First-principles data

WCo7 (P-6m2, hexagonal)
functional: r2SCAN
volume of the conventional unit cell (Z = 1): 88.64 Å³

LiCu2Ge (Fm-3m, cubic)
functional: PBEsol
volume of the conventional unit cell (16 atoms): 196.3 Å³

Mg2CdSe2Te (Cmc2_1, orthorhombic)
functional: PET-MAD-S 1.6 (machine-learned potential)
volume of the conventional unit cell: 702.0 Å³
number of formula units Z: 4

Cr2Ir (Fd-3m, cubic)
functional: r2SCAN
volume of the conventional unit cell (Z = 8): 291.6 Å³
volume per atom: 12.15 Å³

ZrFe4Au (F-43m, cubic)
functional: HSE06
volume of the conventional unit cell (24 atoms): 354.2 Å³
volume per atom: 14.76 Å³

InS2 (P-3m1)
functional: HISS
volume of the conventional unit cell (Z = 1): 61.67 Å³

GdGaO3 (gadolinium orthogallate) (R-3c, rhombohedral)
functional: HSE06
volume of the conventional unit cell (hexagonal axes): 334.5 Å³
number of formula units Z: 6

RbCa2O6At (R-3, rhombohedral)
functional: LDA
volume of the conventional unit cell (hexagonal axes, 30 atoms): 480.7 Å³

TiCd (P4/nmm, tetragonal)
functional: r2SCAN
volume of the conventional unit cell: 75.24 Å³
number of formula units Z: 2

Zn3STe2 (Imm2, orthorhombic)
functional: AM05
volume of the conventional unit cell (12 atoms): 298.7 Å³
volume per atom: 24.89 Å³

HfV4Se10 (P-3m1)
functional: rVV10
volume of the conventional unit cell: 328.2 Å³
number of formula units Z: 1

ScRhAl (Pnma, orthorhombic)
functional: r2SCAN
volume of the conventional unit cell (12 atoms): 203.2 Å³

MgO (magnesia)
functional: PBE
volume of the conventional unit cell: 77.08 Å³
number of formula units Z: 4
volume per atom: 9.635 Å³

Hg5Ga2S8 (I-4m2, tetragonal)
functional: r²SCAN+rVV10
volume of the conventional unit cell (Z = 2): 715.2 Å³

SOCl2 (sulfurous dichloride) (P2_1/m, monoclinic)
functional: r²SCAN+D3(BJ)
volume of the conventional unit cell: 194.4 Å³
number of atoms in the cell: 8

ScNi6Ge6 (P6/mmm)
functional: r2SCAN
volume of the conventional unit cell: 688.0 Å³
number of atoms in the cell: 52

NaMo2O5 (P-1, triclinic)
functional: r2SCAN
volume of the conventional unit cell (32 atoms): 380.2 Å³

SiGe5N8 (Pm, monoclinic)
functional: PBEsol
volume of the conventional unit cell: 168.3 Å³
number of formula units Z: 1

Ag7TlSe (P4/nmm, tetragonal)
functional: r²SCAN+rVV10
volume of the conventional unit cell: 350.5 Å³
number of formula units Z: 2

CaSiN2 (P41212)
functional: HSE06
volume of the conventional unit cell: 197.9 Å³
number of formula units Z: 4

Al5As4P (I-4)
functional: PET-OMat-S+D3(BJ) (machine-learned potential)
volume of the conventional unit cell (20 atoms): 444.6 Å³
volume per atom: 22.23 Å³

Na2YNpSe4 (P2/m, monoclinic)
functional: r²SCAN+rVV10
volume of the conventional unit cell (8 atoms): 207.1 Å³

Ni3OsIr2Pt2 (P4/nmm, tetragonal)
functional: r2SCAN
volume of the conventional unit cell (Z = 2): 211.4 Å³
volume per atom: 13.21 Å³

In2GaAlAs3P (Cm, monoclinic)
functional: rMS-RPBEl
volume of the conventional unit cell: 407.0 Å³
number of atoms in the cell: 16
volume per atom: 25.44 Å³

HfSnS4 (I-4)
functional: PET-OMAD-S (machine-learned potential)
volume of the conventional unit cell (12 atoms): 335.9 Å³

GdYMn2Fe2Si4 (C222, orthorhombic)
functional: r2SCAN
remark: doubtful
volume of the conventional unit cell (Z = 2): 316.0 Å³

ordered Zr0.25Ti0.75O2 (C222, orthorhombic)
functional: rigid-ion Morse (force field)
volume of the conventional unit cell (24 atoms): 291.5 Å³

RhTe2 (rhodium ditelluride) (C2/m, monoclinic)
functional: r2SCAN
volume of the conventional unit cell: 434.0 Å³
number of atoms in the cell: 18

MoV2C (Cmcm, orthorhombic)
functional: PBEsol
volume of the conventional unit cell: 177.3 Å³
number of formula units Z: 4
volume per atom: 11.08 Å³

TiSi2O6 (C2)
functional: SevenNet-0 (machine-learned potential)
volume of the conventional unit cell: 285.4 Å³
number of atoms in the cell: 18
volume per atom: 15.85 Å³

Nb3Au (Pm-3n)
functional: r²SCAN+rVV10
volume of the conventional unit cell: 140.7 Å³
number of atoms in the cell: 8

ZnAl2As2Te (Pca2_1, orthorhombic)
functional: r2SCAN
volume of the conventional unit cell (24 atoms): 591.4 Å³
volume per atom: 24.64 Å³